Compound, Space group, Theory, Average I-site bond length (first coordination sphere) [Å]
LaRb3I6, C2/m, r2SCAN, 3.176